Within r²SCAN, Ta3VB8 (P6/mmm) is found to have a net magnetization of 0.00 μ_B/atom.
AsS3(100) (#199) was studied in r2SCAN+rVV10, where its surface formation energy equals 0.38 J m⁻².
AgIn2Zn (#38) was studied in r²SCAN, where its bulk modulus B0 equals 59 GPa.
beta′-AgMg was studied in r2SCAN+rVV10, where its bulk modulus B0 equals 74 GPa. In experiments on AgMg (Pm-3m), the bulk modulus is 68.6 GPa (beta', single crystal, 77 K, from single-crystal elastic constants).
Within r²SCAN, InPd2Th2(100) (#127) (top layer In, then Pd and, on the other side, top layer Pd, then Th) is found to have an average surface formation energy of 1.36 J m⁻² and a mean tensile surface stress averaged over in-plane directions of 1.1 N/m.
Within r2SCAN+rVV10, CsLuS3Zn (#63) is found to have a magnitude of the Lu quadrupole coupling constant of 731 MHz, a max. NQR freq. (Lu) of 154 MHz, a Vzz at the Zn nucleus of -4.45 ×10²¹ V/m², an electric field gradient asymmetry η at the zinc nucleus of 0.06, a magnitude of the Zn quadrupole coupling constant of 13.1 MHz and a max. NQR freq. (Zn) of 3.93 MHz.
The (201) surface of Nb4O5 (P42/nmc) was studied in r²SCAN, where its surface ionisation energy equals 3.91 eV.
BaS3Se (#62) was studied in r2SCAN+rVV10, where its Vzz at the Ba nucleus equals 2.75 ×10²¹ V/m², its electric field gradient asymmetry η at the barium nucleus equals 0.63, its magnitude of the Ba quadrupole coupling constant equals 15.7 MHz, its max. NQR freq. (Ba) equals 8.36 MHz, its Vzz at the Se nucleus equals -26.7 ×10²¹ V/m² and its electric field gradient asymmetry η at the selenium nucleus equals 0.01.
Cu2TeS (Cmc21) (on the lattice of Ag2TeS) was studied in HSE (remark: doubtful), where its calculated minimum direct band gap equals 0.748 eV.
InZnZr (#12) was studied in r²SCAN, where its zirconium 4d occupation number per atom equals 3.3, its Zr 4d-band center vs. EF (occupied states) equals -1.46 eV, its zinc 3d occupation number per atom equals 9.9, its Zn 3d-band center vs. EF (occupied states) equals -7.42 eV, its indium 5s occupation number per atom equals 1.2 and its In 5s-band center vs. EF (occupied states) equals -6.00 eV.
AuCa4Mg3 (#123) was studied in r²SCAN, where its G-modulus equals 14.7 GPa, its elastic modulus (E) equals 38.1 GPa, its Poisson's ratio ν equals 0.29, its D_calc equals 3.07 g/cm³, its B equals 30.1 GPa and its universal anisotropic index equals 2.9.
KTl (#194) was studied in HSE06+SOC, where its ni at room temperature equals 8.9e+18 per cm³, its ni at 600 K equals 4.1e+19 per cm³ and its ni at 900 K equals 1e+20 per cm³.